When Ca2TaMoO6 (C2/m) is calculated with r²SCAN+U, the θCW is -115 K. When Cs3Mn4P12O36 (Cm) is calculated with r²SCAN+U, the θCW is 20 K. When V6FeRu (Pm-3) is calculated with r2SCAN, the θCW is -570 K and the total magnon bandwidth W_mag is 86 meV. We ran r²SCAN+U on Fe2(SeO3)3 (P63/m) and found that its θCW is -108 K. We ran r²SCAN+U on Mn3SnO8 (P2) and found that its θCW is 10 K. When elpasolite K2NaCrF6 is calculated with r²SCAN+U, the θCW is -1.4 K. When YMnPdSi2 (I-4m2) is calculated with r2SCAN, the θCW is -130 K. We ran r²SCAN+rVV10 on C6H14Cl2MnN2O4 (P21) and found that its θCW is -1.4 K. We ran r2SCAN on Zr2Co2Zn (Immm) and found that its θCW is 234 K. We ran r²SCAN+U+rVV10 on Co2(CO3)Cl2 (P21/m) and found that its θCW is -11 K. When Gd4Cr4O11 (P1) is calculated with r2SCAN, the θCW is -128 K. When GaAlVF6 (P312) is calculated with r²SCAN+U, the θCW is -1.4 K. When MgCo5Al4 (P4/mmm) is calculated with r2SCAN, the θCW is -201 K. We ran r²SCAN+U on KNiPO4·H2O (Pmn21) and found that its θCW is -14 K. We ran r²SCAN+U+rVV10 on Fe7Sb10O18Br8 (P-1) and found that its θCW is -6.0 K. We ran r²SCAN+U on BaCu3V2O8(OH)2 (P-1) and found that its θCW is -15 K.